Calculated properties

Task: estimate the vdW-DF2 result for tetragonal EuCuTeF (space group P4/nmm).
Answer: highest spin moment of any atom 6.656 Bohr magnetons

Q: What does HSE06 give for orthorhombic Cu2GaMnSe4 (space group Ama2) (remark: not the ground state)?
A: The highest spin moment of any atom is 4.361 Bohr magnetons.

Task: estimate the HSE06 result for tetragonal CoNi2Si2 (space group I4/mmm).
Answer: highest spin moment of any atom 1.882 Bohr magnetons

Q: What does HSE06 give for monoclinic Na2TiCrSe4 (space group P2/m)?
A: The highest spin moment of any atom is 3.211 Bohr magnetons.